Calculated properties

When Rh2Pt6Cu [No. 12] is calculated with DFT-r2SCAN, the local magnetic moment on Rh is 0.86 μB and the local magnetic moment on Cu is 0.08 μB. We ran PET-OMAD-S (machine-learned potential) on Hf2V3Rh [No. 166] and found that its elastic stiffness constant C44 is 58.21 GPa, its VRH Poisson's ratio is 0.375, its polycrystalline longitudinal sound velocity is 4.486 km/s, its polycrystalline transverse sound velocity is 2.007 km/s and its elastic-constant Debye temperature TD is 269.0 K. We ran DFT-r2SCAN on LiLuMgN2 [No. 156] and found that its calculated energy gap is 2.60 eV. We ran DFT-r2SCAN on Sr2Au3 [R-3m] and found that its resistivity–mean free path product along the worst axis is 23.4 ×10⁻¹⁶ Ω m². When MgMn4S8 [R-3m] is calculated with DFT-r2SCAN, the calculated energy gap is 0.00 eV. We ran DFT-HSE06 on Ca2UMoO6 [R3] and found that its calculated energy gap is 2.56 eV. When Ca4SbS2 [Cmcm] is calculated with r2SCAN+rVV10, the formation energy relative to the convex hull is 75 meV atom⁻¹, the crystal binding energy relative to isolated atoms is 4.35 eV/atom, the crystal density is 3.03 g/cm3 and the ΔHf (incl. SOC) is -1.802 eV/atom. When SrMg11Al [No. 12] is calculated with DFT-r2SCAN, the volume per atom is 24.1 Å^3/atom. We ran DFT-r2SCAN on BaZrV2O8 [C2/m] and found that its bulk modulus B is 49 GPa. When TiSi [No. 63] is calculated with DFT-r2SCAN, the slope of ω(P) for the highest-energy phonon is 5.1 cm-1/GPa, the γi of the highest-frequency mode is 1.68, the min. Grüneisen γ (modes ≥ 50 cm-1) is 1.36 and the bulk modulus is 153 GPa. We ran DFT-r2SCAN on K5IrO6 [No. 12] and found that its formation energy relative to the convex hull is 0.0 meV atom⁻¹, its crystal binding energy relative to isolated atoms is 3.72 eV/atom, its crystal density is 4.04 g/cm3, its ΔHf (incl. SOC) is -1.361 eV/atom and its atomisation energy per atom including spin-orbit effects is 3.67 eV/atom. When MgZrCu3 [Cmcm] is calculated with DFT-r2SCAN, the abs. cross section per particle volume (small sphere in water, 400–700 nm) is 16 μm²/μm³ and the abs. cross section per particle volume (small sphere in water, 700–1350 nm) is 3.6 μm²/μm³. We ran vdW-DF3-opt1 on Tl replacing Al in Ti3AlC [No. 166] (1 of 7 replaced) and found that its near-Fermi-level density of states (DOS, window half-width ≈ 0.4 eV) is 0.706 states/eV per atom. We ran DFT-r2SCAN on Y2Rh4Ga3Ge [No. 115] and found that its average volume of yttrium atoms by Bader partitioning is 15.6 Å³, its average volume of rhodium atoms by Bader partitioning is 21.3 Å³, its average volume of gallium atoms by Bader partitioning is 14.6 Å³ and its average volume of germanium atoms by Bader partitioning is 16.9 Å³. We ran DFT-r2SCAN on Y6FeSi2S14 [No. 143] and found that its total magnetic moment per atom is 0.00 Bohr magnetons per atom. We ran r2SCAN with HSE06 band edges on a Cu-site vacancy in Cu2ZnSiS4 [No. 31] and found that its (0/−) level relative to the valence band maximum is 0.16 eV and its (0/−) level's depth below the conduction band minimum is 2.51 eV. We ran DFT-r2SCAN on TiTaNbRh [No. 216] and found that its cell parameter a is 6.367 Å, its crystal density is 10.93 g/cm3, its average nearest-neighbor distance ⟨dNN⟩ is 2.757 Å and its shortest nearest-neighbor distance is 2.757 Å. We ran r2SCAN+U on CuCrW2O8 [No. 15] and found that its E(VB) − E(VB−1) in the spin channel of the valence-band maximum is 0.01 eV. When YCuAuSi2 [No. 119] is calculated with DFT-r2SCAN, the Im ε_inter at ħω = 3 eV is 16 and the Im ε_inter at ħω = 5 eV is 9.0. We ran r2SCAN+U on Li2CuW2O8 [No. 2] and found that its total magnetic moment per atom is 0.00 Bohr magnetons per atom. When Ta substituting for Ag in AgInTe2 [I-42d] (12.5% Ta) is calculated with DFT-PBEsol (remark: doubtful: the moment doesn't fit the electron count, so bands are partly filled on this k-mesh), the total spin moment ms of the cell is 0.810 μB and the largest single-site spin moment (m_max) is 0.440 μB. When HfZrO4 [No. 65] is calculated with PBE0, the electronic part of the relative permittivity (εel) is 4.19, the lowest optical phonon frequency at Γ is 116 1/cm and the highest optical phonon frequency for q → 0 including the nonanalytic term is 796 1/cm. When CuZnVO4 [C2221] is calculated with r2SCAN+U, the enthalpy of formation is -1.76 eV/atom. We ran CHGNet 0.3.0 (machine-learned potential) on Cd3PBrI2 [No. 6] (under uniaxial strain of +0.75% in the [010] direction) and found that its energy relative to the unstrained structure is 0.105 meV atom⁻¹ and its axial stress under uniaxial loading (tensile positive) is 0.113 GPa. When PtCr2O8 [No. 12] (evaluated at temperature T = 300 K) is calculated with r2SCAN+rVV10, the frequency below which phonons contribute 50% of κL in 100 nm grains is 65 1/cm and the frequency below which phonons contribute 90% of κL in 100 nm grains is 231 1/cm. We ran DFT-PBEsol on FeCoGa(100) surface [No. 107] (5.7-Å-thick slab) and found that its E_vac − EF is 4.52 eV. We ran DFT-HSE06 on Fe2S2ClI [No. 25] and found that its largest single-site spin moment (m_max) is 1.157 μB. When La replacing Sr in Sr6CaHf(BO3)6 [No. 148] (Δμ at the growth limit of lowest defect ΔHf) is calculated with r2SCAN with HSE06 band edges (remark: further charges may be stable), the defect formation energy at mid-gap is -0.35 eV. When MnPd5 [No. 189] is calculated with PBEsol+SOC (remark: not the ground state), the near-Fermi-level density of states (DOS, window half-width ≈ 0.2 eV) is 1.308 states/eV per atom, the largest single-site spin moment (m_max) is 3.861 μB and the maximum absolute m_orb over all atomic sites is 0.017 μB. When an O-site vacancy in CaZrV2O8 [No. 119] (8i Wyckoff site with reduced coordinates (0.32, 0, 0.06)) is calculated with r2SCAN with HSE06 band edges (remark: further charges may be stable), the (2+/+) level relative to the valence band maximum is 3.04 eV, the (2+/+) level's depth below the conduction band minimum is 0.95 eV, the (+/0) level relative to the valence band maximum is 3.68 eV and the (+/0) level's depth below the conduction band minimum is 0.30 eV. We ran DFT-HSE06 on a random alloy of In0.75Ga1.25O3 [R-3c] and found that its calculated Eg^SOC is 3.53 eV, its calculated Eg (direct) is 3.80 eV and its calculated bowing parameter b of the energy gap is 1.65 eV. We ran DFT-r2SCAN on Zr2RuAl3 [No. 194] and found that its log-log slope of magnetic moment versus volume is 1.48 and its bulk modulus is 145 GPa.